Simulation summary

half-Heusler ScPtSn by mBEEF => energy of formation -1.2 eV per atom
BaIrZn3 (Imma), Ir-193 Mossbauer data by r2SCAN => isomer shift against Ir metal (Ir) 0.46 mm/s
Tl2InSbCl6 (R3) by r2SCAN+rVV10 => energy above hull 141 meV/atom, cohesive energy 2.91 eV/atom, density 4.77 g/cm³, formation energy with spin-orbit coupling -1.064 eV/atom
V5Mn4Rh (P4/mmm) by r2SCAN => unscreened plasma energy of free electrons 4.07 eV, least unscreened plasma energy over polarisations 3.98 eV, lowest plasmon 12.11 eV, sunlight absorbed by an opaque piece 43 %, daylight through a 10 nm film 24 %, width of hyperbolic range 0.00 eV
Rb4CdBr6 (R-3c) by r2SCAN+rVV10 and r2SCAN => electron Frohlich coupling 3.39, electron polaron binding 60 meV, electron polaron mass 0.91 m_e, mean longitudinal polar phonon 17 meV
AgMgVO4 (I-4) by r2SCAN shifted to the HSE06 gap => onset of direct absorption at 1 per μm 4.18 eV, calculated onset above band gap 0.04 eV, onset of direct absorption at 10 per μm 4.37 eV, direct absorption at 589 nm 0.00 per μm, efficiency of an ideal solar cell 0.5 μm thick by direct absorption 0.0 %
spinel Co3S4 by r2SCAN => calculated least direct gap 0.62 eV
YCuS2 (Pnma) by Boltzmann equation in r2SCAN => share of the lattice thermal conductivity that is tunnelling between modes at 300 K by the Boltzmann equation in r2SCAN 12.46 %, ratio of the best direction's lattice thermal conductivity to the worst's at 300 K by the Boltzmann equation in r2SCAN 1.36, lattice thermal conductivity in its worst direction at 300 K by the Boltzmann equation in r2SCAN 1.49 W/(m K), mean width of the phonons, as a share of their frequency, at 300 K by the Boltzmann equation in r2SCAN 5.72 %, mean lattice thermal conductivity at 300 K by the Boltzmann equation in r2SCAN 1.75 W/(m K)
RbCuF3 (I4/mcm) by r2SCAN and HSE06 => electronic permittivity 2.41, ionic permittivity 3.64, refractive index 1.55, birefringence 0.036, reflectance below the gap 0.047, electronic polarisability 5.42 Å³ per formula unit
FeNi4Ru (P-1) by HSE06 => calculated band gap 0.0 eV
Sr3Pb2Be4Ti4O17 (C2) by r2SCAN => bulk modulus 138 GPa
RhF3 (R-3c), copper at an interstitial site by HSE06 => transition level above valence band (+1/0) 2.60 eV, transition level below conduction band (+1/0) 0.55 eV, transition level above valence band (0/-1) 2.70 eV, transition level below conduction band (0/-1) 0.44 eV
HfZrS2Se2 (Cm), +3% uniaxial strain along [010] by r2SCAN+D3(BJ) => lowest optical phonon at the zone centre (negative if imaginary) 62.48 cm⁻¹
Cs7Au5O2 (Immm) by r2SCAN + SOC (remark: The undoped crystal's own electrons and holes change the coefficient by 10 μV/K or more up to 10¹⁹ per cm³ at 900 K, and the second set's often at heavier doping and lower temperature too. Those values, of which some even have their sign reversed, hang on the gap, and on giving electrons and holes the same relaxation time. r2SCAN usually makes a gap too narrow. HSE06 gives these bands a gap of 1.71 eV) => undoped Seebeck coefficient (a, 600 K) -536 μV/K, undoped Seebeck coefficient (a, 900 K) -406 μV/K, undoped Seebeck coefficient (b, 600 K) -820 μV/K, undoped Seebeck coefficient (b, 900 K) -612 μV/K, undoped Seebeck coefficient (c, 600 K) -913 μV/K, undoped Seebeck coefficient (c, 900 K) -640 μV/K
TiZrCN (P4mm), substitutional hydrogen impurity at the carbon site (next to 5 Ti and 1 Zr), 1 in 8 by PBEsol => density of states within about 0.4 eV of the Fermi level 0.329 states/eV per atom
Sr3In3Sn (C2/m) by r2SCAN => field gradient Vzz (Sn) -4.41 ×10²¹ V/m², field gradient's asymmetry (Sn) 0.23